* GaTiTaO6 [P42nm]: Meep, on r2SCAN with the gap of HSE06 wire-grid ER (193 nm) 31.8 dB, transmittance of the wire-grid polarizer at 193 nm 28 %